According to HSE06 with spin–orbit coupling, free carriers (electrons) in germanium telluride in No. 62 has a Seebeck coefficient S at T = 900 K and doping concentration 1e+18 cm⁻³ of -128 μV/K, a Seebeck coefficient S at T = 900 K and doping concentration 1e+19 cm⁻³ of -316 μV/K, a Seebeck coefficient S at T = 900 K and doping concentration 1e+20 cm⁻³ of -194 μV/K and a Seebeck coefficient S at T = 900 K and doping concentration 1e+21 cm⁻³ of -83 μV/K.
According to HSE03, LaAlRu$_2$O$_6$ in No. 146 (on the lattice of LaScRu2O6) has a calculated band gap of 0.00 eV.
At the r²SCAN level, V$_8$N in No. 136 shows an enthalpy of formation of -0.39 eV/atom.
At the r²SCAN level, Nb6VAu in Cmmm shows a width of the hyperbolic region of 0.00 eV and a mean imaginary part of the interband dielectric function from 800 to 2500 nm of 77.
At the DSH level, C$_{18}$H$_{10}$Cl$_2$O$_2$Se$_2$ in No. 14 shows a calculated band gap of 2.78 eV.
At the r²SCAN level, TiMnCo4 in F-43m shows a nearest-neighbour Co–Co distance of 2.35 Å, a Mn–Co nearest-neighbor distance of 2.76 Å and a Ti–Co nearest-neighbor distance of 2.76 Å.
According to r2SCAN with spin–orbit coupling, free carriers (electrons) in BaPd$_2$Se$_4$ in No. 11 (remark: The undoped crystal's own electrons and holes change the coefficient by 10 μV/K or more up to 10¹⁸ per cm³ at 600 K and up to 10¹⁹ at 900 K, and the second set's often at heavier doping and lower temperature too. Those values hang on the gap, and on giving electrons and holes the same relaxation time. r2SCAN usually makes a gap too narrow. HSE06 gives these bands a gap of 1.09 eV) has a Seebeck coefficient S at T = 900 K and doping concentration 1e+18 cm⁻³ of -285 μV/K, a Seebeck coefficient S at T = 900 K and doping concentration 1e+19 cm⁻³ of -359 μV/K, a Seebeck coefficient S at T = 900 K and doping concentration 1e+20 cm⁻³ of -203 μV/K and a Seebeck coefficient S at T = 900 K and doping concentration 1e+21 cm⁻³ of -57 μV/K.
At the vdW-DF2 level, TaTi2W3 in P4/mmm shows a DOS near E$_F$ (about ±0.2 eV) of 1.471 states/eV per atom.